DFT results

Ba4PdIn (C2/c); r²SCAN; Ba 5d contribution to N(E_F) in states per eV per Ba atom: 0.63; Pd 4d contribution to N(E_F) in states per eV per Pd atom: 0.048; In 5s contribution to N(E_F) in states per eV per In atom: 0.019; In 5p contribution to N(E_F) in states per eV per In atom: 0.57
Mg3Cu8Ag (P3m1); r²SCAN; Cu 3d contribution to N(E_F) in states per eV per Cu atom: 0.093; Ag 4d contribution to N(E_F) in states per eV per Ag atom: 0.037
ScMg₂Ni (Cmcm, No. 63); r²SCAN; Sc 3d contribution to N(E_F) in states per eV per Sc atom: 1.08; Ni 3d contribution to N(E_F) in states per eV per Ni atom: 0.40
Gd5Sn4 (Pnma); r²SCAN; Gd 5d contribution to N(E_F) in states per eV per Gd atom: 0.53; Gd 4f contribution to N(E_F) in states per eV per Gd atom: 0.001; Sn 5s contribution to N(E_F) in states per eV per Sn atom: 0.006; Sn 5p contribution to N(E_F) in states per eV per Sn atom: 0.084
ordered AgIn₀.₅Al₀.₅ (Pmm2, No. 25); r²SCAN; Ag 4d contribution to N(E_F) in states per eV per Ag atom: 0.052; In 5s contribution to N(E_F) in states per eV per In atom: 0.086; In 5p contribution to N(E_F) in states per eV per In atom: 0.28; Al 3p contribution to N(E_F) in states per eV per Al atom: 0.30
ScPd₆Ag (P4/mmm, No. 123); r²SCAN; Sc 3d contribution to N(E_F) in states per eV per Sc atom: 0.26; Pd 4d contribution to N(E_F) in states per eV per Pd atom: 0.87; Ag 4d contribution to N(E_F) in states per eV per Ag atom: 0.10
Ag₂ZrIn (P4mm, No. 99); r²SCAN; Ag 4d contribution to N(E_F) in states per eV per Ag atom: 0.061; Zr 4d contribution to N(E_F) in states per eV per Zr atom: 1.46; In 5s contribution to N(E_F) in states per eV per In atom: 0.034; In 5p contribution to N(E_F) in states per eV per In atom: 0.26
Zr₂Cu₅Zn₁₂ (R-3m, No. 166); r²SCAN; Zr 4d contribution to N(E_F) in states per eV per Zr atom: 1.45; Cu 3d contribution to N(E_F) in states per eV per Cu atom: 0.092; Zn 3d contribution to N(E_F) in states per eV per Zn atom: 0.010
VFePd₆ (P4/mmm, No. 123); r²SCAN; V 3d contribution to N(E_F) in states per eV per V atom: 1.47; Fe 3d contribution to N(E_F) in states per eV per Fe atom: 0.27; Pd 4d contribution to N(E_F) in states per eV per Pd atom: 0.46
Ti₄Ta₃ (P2₁/m, No. 11); r²SCAN; Ti 3d contribution to N(E_F) in states per eV per Ti atom: 1.12; Ta 5d contribution to N(E_F) in states per eV per Ta atom: 0.83
GaZrSe (I4/mmm, No. 139); r²SCAN; Ga 4s contribution to N(E_F) in states per eV per Ga atom: 0.019; Ga 4p contribution to N(E_F) in states per eV per Ga atom: 0.43; Zr 4d contribution to N(E_F) in states per eV per Zr atom: 0.50; Se 4p contribution to N(E_F) in states per eV per Se atom: 0.18
La₁₂Ni₂Ir₅ (C2/m, No. 12); r²SCAN; La 5d contribution to N(E_F) in states per eV per La atom: 0.81; La 4f contribution to N(E_F) in states per eV per La atom: 0.078; Ni 3d contribution to N(E_F) in states per eV per Ni atom: 0.21; Ir 5d contribution to N(E_F) in states per eV per Ir atom: 0.19